Calculated properties

compound & space group & system & method & remark & energy of formation [eV/atom] \\
\hline
LiGa(NH2)4 & P21 & - & r2SCAN+rVV10 & - & -0.48 \\
ZnBe2S3 & I-4m2 & - & r2SCAN+rVV10 & - & -1.12 \\
ordered LiCNSe$_{0.5}$S$_{0.5}$ & P1, No. 1 & P1 ordered phase, 56% dissimilar pairs & SevenNet-0 (machine-learned potential) & - & -0.36 \\
Sr$_{2}$Pd$_{3}$Zn & P6$_{3}$/mmc, No. 194 & - & r²SCAN & - & -0.61 \\
Sc$_{2}$FeSi$_{2}$ & C2/m, No. 12 & - & r2SCAN+rVV10 & - & -0.74 \\
MgZr$_{3}$C & Pm$\bar{3}$m, No. 221 & - & HSE06 & - & -0.43 \\
MgCu$_{2}$SnTe$_{4}$ & I$\bar{4}$, No. 82 & - & HSE06 & doubtful: it includes the strain energy of another functional's geometry & -0.44 \\
Ba8Pb4O15 & P4mm & no spin & HSE06 & - & -1.96 \\
SrLaBr$_{5}$ & P2$_{1}$/m, No. 11 & - & r2SCAN+rVV10 & - & -2.27 \\
Ca$_{2}$AlTaO$_{6}$ & P2$_{1}$/c, No. 14 & - & B3LYP & - & -3.37 \\
AgGaSTe & I212121 & - & r2SCAN+D3(BJ)-ATM & - & -0.47 \\
Zr$_{2}$ZnSi & P4/mmm, No. 123 & - & optB88-vdW & doubtful: it includes the strain energy of another functional's geometry & -0.35 \\